Simulation summary

compound	symmetry	system	method	remark	result
Ni2Si	Pmmn	-	r²SCAN	-	L* 79; CIELAB red-green coordinate a* -2; CIELAB b* 8; C* 8
Rb2TeSeS4	P1	-2.4% uniaxial strain along [001]	r2SCAN+D3(BJ)-ATM	doubtful	directional harmonic mean hole mass ⟨1/m_h*⟩⁻¹ 1.500 m₀
V3OI7	P3m1	-	r2SCAN+U+rVV10	-	300 K effective density of valence-band states N_V 5.9e+19 cm⁻³; E(VB) − E(VB−1) in the spin channel of the valence-band maximum 0.00 eV; energy spacing ΔE between the α- and β-spin valence-band tops 0.12 eV
Pb2PtF8	C2/m	-	r²SCAN	-	energy separation between the two highest valence bands 0.23 eV
NiCl2F2	P4/mbm	-	r2SCAN+U+rVV10	-	DOS effective mass m_d* of the conduction band 6.8 m₀; electron effective density of states (Nc) at 300 K 4.4e+20 cm⁻³; spacing of the two lowest conduction bands in the spin channel of the CBM 0.00 eV; m_h* 1.0 m₀; m_dh* 2.8 m₀; 300 K effective density of valence-band states N_V 1.2e+20 cm⁻³
Cd3Zn2TeSe4	Imm2	at 300 K	r2SCAN+rVV10	-	κ_lat 2.9 W/mK; lattice thermal conductivity without isotope scattering 3.0 W/mK; lattice contribution to the thermal conductivity with 100 nm grains 1.7 W/mK; lattice thermal diffusivity α_L 2.0 mm²/s; isochoric heat capacity per unit volume 1.48 MJ/(m³ K); anharmonic linewidth/frequency (heat-capacity-weighted, %) 2.3
CaSn2Se4	Cmcm	-	r2SCAN+rVV10	-	reflectivity (450 nm) 41 %; reflectivity (550 nm) 32 %; reflectivity (633 nm) 31 %; reflectivity (650 nm) 31 %
Hf5NiPb3	P6_3/mcm	(11-20) surface plane, no spin	r2SCAN+rVV10	-	γ_surf 1.6 J m⁻²
La4Te3SeS3	C2	on the lattice of Y4Te3SeS3	DD-r2SCANH	-	computed direct gap E_g,dir 2.439 eV
D019 Fe3Ga	P6_3/mmc	+0.8% biaxial strain in the (10-10) plane	PET-OMat-S (machine-learned potential)	without LO-TO splitting	highest optical phonon frequency at Γ 281 cm^-1
NbV2B4	Immm	(112) surface plane, B-terminated, with VB beneath	r²SCAN	-	shift of the outer B atoms toward the vacuum, relative to the slab midplane -0.11 Å
RaSr3Ti4O12	Im-3m	-	G0W0@r2SCAN	-	quasi-particle gap from single-shot GW 3.53 eV
KSiSe3	P-1	-	HSE	-	computed smallest direct band-gap energy E_g,dir 2.50 eV; computed E_g (with SOC) 2.33 eV
Sr4Pd5PtP6	Immm	-	r²SCAN	-	Fermi-level DOS projected onto Sr 4d orbitals (per eV per Sr atom) 0.17; Fermi-level DOS projected onto Pd 4d orbitals (per eV per Pd atom) 0.29; Fermi-level DOS projected onto Pt 5d orbitals (per eV per Pt atom) 0.66; Fermi-level DOS projected onto P 3p orbitals (per eV per P atom) 0.29
Ir4Si3As	Cmc21	-	r²SCAN	-	calculated density 13.13 g cm⁻³; atomisation energy per atom 6.29 eV per atom; DOS at the Fermi level 0.19 per eV per atom
La4InGa2	R-3m	-	r²SCAN	-	Ga NQCC (absolute value) 3.90 MHz; highest nuclear quadrupole resonance frequency of gallium 1.95 MHz
MnAsS4	C2/m	-	r2SCAN+rVV10	-	d ln μ/d ln V of the magnetic moment μ 0.34; K 29.9 GPa
Co5FeS8	F-43m	-	r2SCAN+U and HSE06	-	stiffness coefficient c11 167 GPa; stiffness coefficient c12 78.5 GPa; stiffness coefficient c44 64.2 GPa
ScMgPtAu	F-43m	-	r²SCAN	-	modulus of rigidity 39.8 GPa; E-modulus 108 GPa; Poisson ratio (ν) 0.35; calculated density 10.9 g cm⁻³; K 122 GPa; A_U 0.82
BeP	C2/m	-	r²SCAN	-	a-axis lattice constant 4.988 Å; lattice constant b 5.502 Å; lattice parameter c 4.993 Å; calculated density 2.228 g cm⁻³; nearest-neighbor distance averaged over all atoms 2.176 Å; ∠(a, c) of the conventional cell 119.5 °
LaAg5	P6/mmm	-	r²SCAN	-	n(La 5d) per atom summed over filled states 2.2; normalized first moment of the occupied La 5d projected density of states about E_F -2.26 eV; n(La 4f) per atom summed over filled states 0.1; normalized first moment of the occupied La 4f projected density of states about E_F -2.46 eV; n(Ag 4d) per atom summed over filled states 9.8; normalized first moment of the occupied Ag 4d projected density of states about E_F -4.97 eV
C2H6MgO6	Pbca	-	r2SCAN+rVV10	-	stiffness coefficient c11 41.2 GPa; stiffness coefficient c12 22.0 GPa; stiffness coefficient c13 25.2 GPa; stiffness coefficient c22 104 GPa; stiffness coefficient c23 61.0 GPa; stiffness coefficient c33 91.2 GPa
Ca2MgCdAs2Cl2	P3m1	-	r²SCAN	-	calculated density 3.48 g cm⁻³; E_compound − E_competing phases 21 meV/atom; atomisation energy per atom 3.51 eV per atom
Ti6PtC4	Cmcm	-	r²SCAN	-	Fermi-level density of states g(E_F) in the presence of SOC 0.32 per eV per atom; cohesion energy calculated with SO coupling 6.74 eV per atom
SnGe4Si	Cm	(010) surface plane, 4.1 Å film, hydrogen-capped	GAM	-	E_vac − E_CBM 2.9 eV
RhGeSbO6	P-31c	-	r²SCAN	-	hull distance 93 meV/atom; atomisation energy per atom 4.59 eV per atom; calculated density 6.95 g cm⁻³; formation enthalpy with spin-orbit coupling -1.380 eV per atom
In4Se3(010) with a TiSi2(010) [Fddd] overlayer	-	-	r2SCAN+rVV10	this method failed a lab check: work of separation	interfacial work of separation 0.62 J m⁻²
TiTaNiPt	P4mm	-	r²SCAN	-	reflectivity (450 nm) 55 %; reflectivity (550 nm) 55 %; reflectivity (633 nm) 58 %; reflectivity (650 nm) 58 %
VGa2Al8	P-1	Zn atom occupying a Ga lattice site, 1 in 6	GGA-PBEsol	-	electronic density of states near the Fermi level (within about 0.4 eV) 0.429 states/eV per atom
Ti2VCl6	C2/m	-	r2SCAN+U+rVV10	-	Néel temperature 48 K; mean-field transition temperature T_MF 126 K; θ_CW -178 K; bandwidth of spin-wave excitations 38 meV; fastest spin-wave speed 16 km s⁻¹; slowest spin-wave velocity v_sw 2.2 km s⁻¹
Y3Mg3ZnAl2	P-62m	-	r²SCAN	-	Bader volume averaged over Y sites 18.9 Å3; Bader volume averaged over Mg sites 8.8 Å3; Bader volume averaged over Zn sites 43.2 Å3; Bader volume averaged over Al sites 41.6 Å3
C12H12CdCl2N2O2	P-1	-	r2SCAN+rVV10	-	stiffness coefficient c11 34.6 GPa; stiffness coefficient c12 11.8 GPa; stiffness coefficient c13 20.1 GPa; stiffness coefficient c22 44.8 GPa; stiffness coefficient c23 19.8 GPa; stiffness coefficient c33 44.0 GPa